Computed values

| Formula | Space group | Functional | Unit-cell volume [Å³] | Number of formula units Z |
|---|---|---|---|---|
| Hg3Zn2Se5 | #44 | Stillinger-Weber (force field) | 517.2 | 2 |